Calculated properties

Crystal, Symmetry, Functional, Result
K2HfClBr5, I4mm, hybrid DFT (HSE06), unit cell volume (18 atoms) 605.7 Å³
Ti3PtP2, P-6m2, r²SCAN+rVV10, cell volume 95.88 Å³; number of atoms in the cell 6
Ti4Ga3, P6/mmm, SCAN+rVV10, conventional cell volume (7 atoms) 107.6 Å³
CmB3O6, C2/c, DFT (r2SCAN), conventional cell volume (40 atoms) 404.0 Å³; volume per atom 10.10 Å³